DFT results

According to r²SCAN+rVV10, trigonal Mg<sub>7</sub>Al<sub>2</sub>W<sub>4</sub>Mo<sub>4</sub>N<sub>18</sub>H<sub>2</sub> [P-3m1] has a net moment of 0.00 μB per formula unit.